Simulation summary

TaVTe₅Se₃ (P1) | PBE | unit-cell volume (Z = 1) 269.2 Å³